DFT results

Within r²SCAN, LuScFe4C4 [F222] is found to have a cell volume V (40 atoms) of 420.6 Å³. Within MACE-MPA-0 (machine-learned potential), LuBiSc2O6 [P4/mmm] is found to have a cell volume V (Z = 1) of 131.2 Å³. Pd3Al2GaO6 [C2/m] was studied in HSE06, where its cell volume V equals 254.8 Å³ and its number of atoms in the cell equals 24. Within PET-MAD-S 1.6 (machine-learned potential), BaCuGe [P6_3/mmc] is found to have a cell volume V (Z = 2) of 155.2 Å³.